First-principles data

- FOV (Pna21, no. 33): DFT (r2SCAN) volume of the unit cell 128.5 Å³, number of atoms in the cell 12
- PtCdAl4 (C2/m): WC volume of the unit cell 228.1 Å³, number of formula units Z 2
- AlB5N4P2 (P3m1, no. 156): GFN1-xTB (tight binding) volume of the unit cell (Z = 1) 127.9 Å³
- BaSrAu10 (P6/mmm): DFT-PBEsol volume of the unit cell 252.1 Å³, number of formula units Z 1